DFT results

[HSE06] NbZrCrN3 [P3m1]: total spin moment = 0.00 μB/formula unit